First-principles data

[r2SCAN meta-GGA] BaY2Te4 (Pnma): unit-cell volume = 1007 Å³, number of formula units Z = 4
[revPBE+D3] cubic CeSn₃ (Pm3̄m, no. 221): unit-cell volume = 99.16 Å³, number of atoms in the cell = 4
[MACE-MPA-0 (machine-learned potential)] trigonal MgLaNi₂P₂ (P3̄m1, no. 164): unit-cell volume = 98.92 Å³, number of atoms in the cell = 6, volume per atom = 16.49 Å³
[DFT-LDA] cubic TiRuNiAl (F4̄3m, no. 216): unit-cell volume = 204.6 Å³, number of formula units Z = 4
[BEEF-vdW] SrCa3Pt (Pm-3m): unit-cell volume (Z = 1) = 192.7 Å³, volume per atom = 38.54 Å³
[vdW-DF3-opt2] rhombohedral Al₅P₂As₂Sb (R3m, no. 160): unit-cell volume (hexagonal axes) = 699.3 Å³, number of formula units Z = 3, volume per atom = 23.31 Å³
[r²SCAN+rVV10] tetragonal LiGaSnS₄ (I4̄, no. 82): unit-cell volume = 319.6 Å³, number of formula units Z = 2, volume per atom = 22.83 Å³
[r2SCAN meta-GGA] tetragonal Au₇Pt (I4/mmm, no. 139): unit-cell volume = 275.3 Å³, number of atoms in the cell = 16